Calculated properties

crystal & symmetry & theory & result \\
\hline
trigonal Cu$_2$TeSe & P3m1 & PBEsol & unit cell volume 251.3 Å³; number of atoms in the cell 12 \\
tetragonal Sn$_3$Ge$_5$ & I-42m & PBEsol & unit-cell volume (16 atoms) 346.2 Å³ \\
B2 NiTi & - & HSE06 & unit cell volume (2 atoms) 26.51 Å³ \\
trigonal CuZn$_2$RhO$_4$ & P-3m1 & HSE06 & volume of the conventional unit cell (Z = 1) 94.64 Å³ \\
TaMoC2 & P2 & r²SCAN & unit cell volume 43.63 Å³; number of atoms in the cell 4 \\
rhombohedral PtAl$_3$ & R-3m & PET-OMat-S (machine-learned potential) & cell volume V (hexagonal axes, 12 atoms) 191.9 Å³ \\
trigonal ZnGeSb & P-3m1 & optPBE-vdW & unit cell volume (6 atoms) 169.4 Å³ \\
trigonal InGa$_3$Se$_4$ & P3m1 & r2SCAN+rVV10 & volume of the unit cell (8 atoms) 205.2 Å³; volume per atom 25.65 Å³ \\
MnO(OH) & C2/m & r²SCAN & unit cell volume 145.6 Å³; number of atoms in the cell 16 \\
monoclinic H$_8$Co$_3$P$_2$O$_{12}$ & P2$_1$/c & HSE06 & unit cell volume 439.5 Å³; number of formula units Z 2 \\
triclinic In$_5$Ge$_3$ & P-1 & r²SCAN & volume of the conventional unit cell (48 atoms) 1251 Å³; volume per atom 26.06 Å³ \\
Ba4SbAsBr2 & I-4m2 & PET-OMat-S (machine-learned potential) & unit cell volume (16 atoms) 663.2 Å³ \\
monoclinic ScCuSe$_2$ & C2/m & PET-OMAD-S (machine-learned potential) & cell volume V (16 atoms) 319.2 Å³; volume per atom 19.95 Å³ \\
rhombohedral KCa$_2$InCl$_6$ & R3 & PET-MAD-S 1.6 (machine-learned potential) & cell volume (hexagonal axes, Z = 3) 897.7 Å³ \\
tetragonal YCoGa$_5$ & P4/mmm & BEEF-vdW & cell volume 123.6 Å³; number of atoms in the cell 7 \\
Pd6CoAl2 & Fmmm & PET-OMat-S (machine-learned potential) & unit cell volume (Z = 4) 521.4 Å³ \\
ScIn2AlN4 & Pmm2 & r²SCAN & unit-cell volume 90.42 Å³; number of atoms in the cell 8 \\
cubic K$_2$SiF$_6$ & - & vdW-DF-cx & volume of the conventional unit cell (Z = 4) 535.0 Å³; volume per atom 14.86 Å³ \\
orthorhombic Hf$_3$NiN & Cmcm & PET-OMat-S (machine-learned potential) & volume of the unit cell 313.9 Å³; number of formula units Z 4 \\
tetragonal GaSb & I-4m2 & r²SCAN & conventional cell volume (4 atoms) 93.67 Å³ \\
orthorhombic Sr$_2$Au$_3$Ga & Pmm2 & HSE12s & unit cell volume (6 atoms) 154.6 Å³ \\
tetragonal AgICl$_4$ & I4/mcm & r2SCAN+D4 & volume of the unit cell (Z = 4) 627.1 Å³ \\
tetragonal SrHg$_2$Ga$_2$ & P4/nmm & PET-OMat-S (machine-learned potential) & volume of the unit cell 250.8 Å³; number of formula units Z 2; volume per atom 25.08 Å³ \\
rhombohedral UNpO$_4$ & R-3m & r2SCAN+U & unit cell volume (hexagonal axes, Z = 3) 243.4 Å³ \\